DFT results

Task: estimate the r2SCAN+U result for CuFeSc2O6 (space group Amm2).
Answer: net magnetic moment 0.00 μB/atom